Calculated properties

[r2SCAN] cubic Pb2CrTaO6 (Fm-3m): ΔE_f = -2.2 eV/atom